At the DFT (r2SCAN) level, an Al<sub>4</sub>Ir<sub>3</sub>Mn(010) slab in Pmmm, No. 47 (outermost layer Ir<sub>2</sub>Al<sub>2</sub>, subsurface MnIrAl<sub>2</sub>) shows a workfunction of 4.69 eV.
According to DFT (r2SCAN), an Au<sub>2</sub>Ba(10-11) slab in P6/mmm, No. 191 (outermost layer Au, subsurface Ba) has a workfunction of 2.83 eV.
Experimentally, Al3Zr5 (phase not stated) has a work function of 3 eV (1550 K, approximate). At the DFT (r2SCAN) level, an Al<sub>3</sub>Zr<sub>5</sub>(101) slab in I4/mcm, No. 140 (12.0 Å film) shows a workfunction of 3.74 eV.
At the DFT (LDA) level, the (001) surface of FeB4 in Pnnm (9.0 Å film) shows a workfunction of 5.65 eV.
At the DFT (r2SCAN) level, a MgSi<sub>2</sub>Yb<sub>2</sub>(100) slab in P4/mbm, No. 127 (outermost layer Si, subsurface Yb) shows a workfunction of 3.72 eV.
At the MS1 level, the (10-10) surface of ScRuIn in P-62m (10.9 Å film) shows a workfunction of 4.18 eV.
At the DFT (r2SCAN) level, the (101) surface of YZr2N3 in I4/mmm (ending in N over Zr, N and Zr) shows a workfunction of 3.41 eV.
At the DFT (r2SCAN) level, a Bi<sub>2</sub>Ti(101) slab in I4/mcm, No. 140 (4.5 Å film) shows a workfunction of 4.18 eV.
At the DFT (r2SCAN) level, the (10-10) surface of Pa2HfSiN2 in P63/mmc shows a workfunction of 2.69 eV.
At the DFT (r2SCAN) level, an Ir<sub>3</sub>Sc<sub>4</sub>Zn(01-12) slab in R-3m, No. 166 (outermost layer 2 Sc, subsurface 2 Ir) shows a workfunction of 2.82 eV.
According to DFT (r2SCAN), a Co<sub>3</sub>RuY<sub>2</sub>(0001) slab in R-3m, No. 166 has a workfunction of 2.96 eV.
According to DFT (r2SCAN), an OTi<sub>4</sub>(001) slab in Pmmm, No. 47 (outermost layer 2 Ti, subsurface 2 Ti and Ti<sub>2</sub>O<sub>2</sub>) has a workfunction of 3.53 eV.